PET-OMat-S (machine-learned potential) predicts that Pd2AgAuZn in Cmcm, #63 has a unit cell volume (20 atoms) of 319.3 Å³.
r2SCAN gives Ti4NbSiSb2 in I4/mcm, #140 a conventional cell volume (32 atoms) of 560.3 Å³ and a volume per atom of 17.51 Å³.
PBE0 gives antifluorite dirubidium oxide in Fm-3m, #225 a unit cell volume (Z = 4) of 309.7 Å³.
PBEsol predicts that Ag3NbSeTe3 in R3m, #160 has a volume of the unit cell (hexagonal axes, 24 atoms) of 613.7 Å³.
r2SCAN gives CaCo2Si2 in I4/mmm a volume of the conventional unit cell of 147.7 Å³ and a number of formula units Z of 2.
r²SCAN+rVV10 predicts that ThCl3 (thorium(III) chloride) in P6_3/mcm, #193 has a unit cell volume of 246.6 Å³ and a number of atoms in the cell of 8.
r²SCAN+rVV10 gives K2Dy2NpSe6 in C2/m, #12 a unit cell volume of 679.6 Å³ and a number of formula units Z of 2.
WC predicts that AgBiS2 in R-3m has a unit cell volume (hexagonal axes) of 257.4 Å³ and a number of atoms in the cell of 12.
r2SCAN gives AgCu6O8 in Fm-3m, #225 a volume of the conventional unit cell of 761.4 Å³ and a number of formula units Z of 4.
HSE06+D3 predicts that O (oxygen) in Cmcm, #63 has a unit-cell volume of 98.84 Å³ and a number of atoms in the cell of 8.
r2SCAN gives FeRuIr3 in C2/m, #12 a volume of the conventional unit cell of 273.8 Å³ and a number of atoms in the cell of 20.
PBEsol predicts that AgAl2S3I in Cm, #8 has a unit cell volume of 332.5 Å³, a number of atoms in the cell of 14 and a volume per atom of 23.75 Å³.
r2SCAN gives Pa3Ge7Si2 in Amm2, #38 a volume of the unit cell of 480.5 Å³ and a number of formula units Z of 2.
r2SCAN gives Mg8Rh2Ga in C2/m, #12 a cell volume V of 403.0 Å³ and a number of atoms in the cell of 22.
HSE06+D3 gives H5NI2 in Imm2 a unit-cell volume of 317.9 Å³, a number of atoms in the cell of 16 and a volume per atom of 19.87 Å³.
r2SCAN predicts that Li3AgH in P4/mmm has a unit cell volume of 66.30 Å³ and a number of atoms in the cell of 5.
r²SCAN+rVV10 predicts that Cs4K2Ni2O7 in P-1, #2 has a unit-cell volume (15 atoms) of 304.8 Å³.
r2SCAN predicts that V2Ta4C3N3 in P3m1, #156 has a volume of the conventional unit cell of 125.0 Å³, a number of formula units Z of 1 and a volume per atom of 10.41 Å³.
r²SCAN+D3(BJ) gives SiTe2 (silicon ditelluride) in P2_1/c, #14 a unit cell volume (Z = 4) of 404.0 Å³ and a volume per atom of 33.67 Å³.
r²SCANh gives CsCdAuS2 in Cmme a cell volume V (Z = 4) of 575.2 Å³.
r2SCAN predicts that In2Al2AsN3 in P3m1, #156 has a unit cell volume (8 atoms) of 126.5 Å³.
r²SCAN+U predicts that La2CoO4 in P4_2/ncm, #138 has a volume of the unit cell (28 atoms) of 390.6 Å³ and a volume per atom of 13.95 Å³.
r2SCAN predicts that Ba4SeS2Te in Pmmm has a unit cell volume of 295.3 Å³ and a number of formula units Z of 1.
PBEsol gives cubic trilithium bismuthide in Fm-3m, #225 a cell volume (Z = 4) of 297.4 Å³.
PBEsol predicts that LaAu2ZnGa2 in P-3m1, #164 has a unit cell volume (6 atoms) of 116.7 Å³ and a volume per atom of 19.44 Å³.
AM05 predicts that BaMgGa3 in I-4m2, #119 has a unit cell volume (10 atoms) of 230.8 Å³.
sX-LDA predicts that ZrTiPt2Si2 in P-4m2, #115 has a cell volume of 103.3 Å³ and a number of formula units Z of 1.
HSE06 gives Ca4ZnO5 in I4, #79 a unit cell volume of 261.2 Å³ and a number of formula units Z of 2.
MACE-MPA-0 (machine-learned potential) gives TaAg3 in Pm-3m, #221 a conventional cell volume of 72.61 Å³ and a number of atoms in the cell of 4.
r2SCAN predicts that Co2MnSi in Imm2 has a unit-cell volume of 90.72 Å³ and a number of atoms in the cell of 8.
r2SCAN predicts that Cu2Zn3Al in Fddd, #70 has a unit cell volume of 627.4 Å³ and a number of atoms in the cell of 48.
HSE06 predicts that CsAsSTe in R3m, #160 has a unit-cell volume (hexagonal axes, Z = 3) of 364.1 Å³.